Simulation summary

| crystal | space group | theory | result |
|---|---|---|---|
| Al2Ag3Ca | Cmmm, orthorhombic | PET-OMAD-S (machine-learned potential) | conventional cell volume (12 atoms) 227.6 Å³ |
| Zr6N | P-31m | r²SCAN | conventional cell volume 145.0 Å³; number of formula units Z 1 |
| Cu6SrBaO8 | Immm, orthorhombic | MACE-MPA-0 (machine-learned potential) | conventional cell volume 473.1 Å³; number of formula units Z 2; volume per atom 14.79 Å³ |
| Rb2ScH2P2O6Cl | P-3m1, trigonal | r²SCAN | conventional cell volume (14 atoms) 240.5 Å³; volume per atom 17.18 Å³ |
| Ag2CsP4 | I4/mmm, tetragonal | r²SCAN | conventional cell volume (Z = 2) 325.6 Å³ |
| CoIrNb | P63/mmc, hexagonal | GGA-PBEsol | conventional cell volume 81.75 Å³; number of atoms in the cell 6 |
| NbTaK2O6 | Pm, monoclinic | r²SCAN | conventional cell volume 128.5 Å³; number of formula units Z 1; volume per atom 12.85 Å³ |
| In3SbO7 | Cmcm, orthorhombic | r²SCAN | conventional cell volume (44 atoms) 535.5 Å³ |
| Al2Ba2Te5 | Pc, monoclinic | r²SCAN | conventional cell volume 1340 Å³; number of formula units Z 4 |
| In4NPAs2 | R3m, rhombohedral | GGA-PBEsol | conventional cell volume (hexagonal axes, Z = 3) 577.9 Å³ |
| Nb2Ca2O7 | C2/m, monoclinic | LDA | conventional cell volume 336.8 Å³; number of formula units Z 2; volume per atom 15.31 Å³ |
| LaAuSn | P63/mmc | r²SCAN | conventional cell volume (Z = 2) 161.5 Å³ |
| U2N2Te | P-3m1, trigonal | AM05 | conventional cell volume (Z = 1) 90.90 Å³ |
| K2O | R-3m, rhombohedral | SevenNet-0 (machine-learned potential) | conventional cell volume (hexagonal axes) 524.4 Å³; number of atoms in the cell 18 |
| protoenstatite (MgSiO3) | - | r²SCAN | conventional cell volume (Z = 8) 430.0 Å³ |
| NiZnAl4 | I422 | PET-OMat-S (machine-learned potential) | conventional cell volume 180.4 Å³; number of formula units Z 2 |
| Cr5Lu7O18 | P21/c, monoclinic | r2SCAN+U | conventional cell volume (Z = 2) 663.0 Å³ |
| M-YTaO4 | C2/c | GGA-PBE | conventional cell volume 299.7 Å³; number of atoms in the cell 24 |
| Bi3SbAs2 | Cm, monoclinic | r²SCAN | conventional cell volume (12 atoms) 364.3 Å³ |
| Li2O | Pn-3m, cubic | GGA-PBE | conventional cell volume 72.38 Å³; number of atoms in the cell 6 |
| CuSr2O3 | Immm, orthorhombic | SevenNet-l3i5 (machine-learned potential) | conventional cell volume (12 atoms) 178.8 Å³ |
| Ir2NbHfSi2 | Pmn21, orthorhombic | r²SCAN | conventional cell volume (Z = 2) 182.8 Å³; volume per atom 15.23 Å³ |
| LaCoSb2 | P4/nmm | r²SCAN | conventional cell volume (8 atoms) 197.6 Å³ |
| AlK5Ge8 | R-3m, rhombohedral | r²SCAN | conventional cell volume (hexagonal axes, Z = 3) 1234 Å³ |